DFT results

r2SCAN+rVV10 gives Pd3IrTe8 in C2/m a volume-normalized absorption cross section of a small nanosphere in water (400–700 nm) of 17 μm²/μm³ and a volume-normalized absorption cross section of a small nanosphere in water (700–1350 nm) of 3.9 μm²/μm³.
r2SCAN gives Gd2RuCd in P4/mmm a magnetic moment of 3.62 Bohr magnetons per atom.
r2SCAN gives La6Mg23Ir in Fm-3m a ΔHf of -0.18 eV per atom.
r2SCAN with HSE06 band edges predicts that the point defect S_P in RuP3 in P-1 (2i, frac. coords. 0.18 0.05 0.94, growth conditions minimizing the defect's E_form) (remark: further charges may be stable) has a midgap formation energy of 0.34 eV.
r2SCAN predicts that Lu6UO12 in R-3 has an average atomic basin volume of lutetium from Bader analysis of 12.0 Å3, an average atomic basin volume of uranium from Bader analysis of 14.3 Å3 and an average atomic basin volume of oxygen from Bader analysis of 14.0 Å3.
r2SCAN+rVV10 predicts that BiSe2 in C2/m has an atomic volume of 27.9 Å^3/atom.
r2SCAN gives the neutral point defect V_P in BeSiAsP in Cc (in the phosphorus-rich limit) an unrelaxed formation energy E_f of 4.13 eV and a change in total magnetic moment of 1 μB.
optB88-vdW gives ordered Sr0.5Ca0.5Ag in P4/mmm a bulk resistivity × MFP, c direction of 11.81 10⁻¹⁶ Ω m².